We ran PBEsol+DMFT on In2CuCo2 in No. 139 (+2.4% axial strain along [100] at fixed cross-section) and found that its γ is 97.60 mJ/(mol K²).

We ran PBEsol+DMFT on MoCr2Se4Te2 in No. 156 (at a pressure of 4.5 GPa) (remark: not the ground state) and found that its γ is 8.253 mJ/(mol K²).

When a (0001) surface slab of NiLi2O2 (thickness ≈ 10 Å, Ag substituted for the outermost Li) is calculated with PBEsol+DMFT, the γ is 14.840 mJ/(mol K²).

When Ga3Co12Ir in No. 123 is calculated with PBEsol+DMFT, the γ is 150.62 mJ/(mol K²).